{"compound": "B3 zinc monoxide", "system": "temperature: 300", "method": "r2SCAN", "LTC in the direction of easiest heat flow at 300 K from the phonon Boltzmann equation at the r2SCAN level [W m⁻¹ K⁻¹]": 53.03, "κL (avg., isotopically pure, 300 K, r2SCAN-BTE) [W m⁻¹ K⁻¹]": 59.56, "r2SCAN BTE 4ph share of heat-carrying phonon scattering at T = 300 K [%]": 13.7, "κ-weighted median phonon MFP (r2SCAN, BTE, 300 K) [nm]": 123.1, "lattice thermal conductivity along the a axis at 300 K from the Boltzmann transport equation with r2SCAN [W m⁻¹ K⁻¹]": 53.03, "component of the lattice thermal conductivity tensor along b at 300 K (DFT-r2SCAN, BTE) [W m⁻¹ K⁻¹]": 53.03, "lab value": "ZnO (wurtzite, P63mc): thermal conductivity = 60 W/(m K) (in the basal plane)"}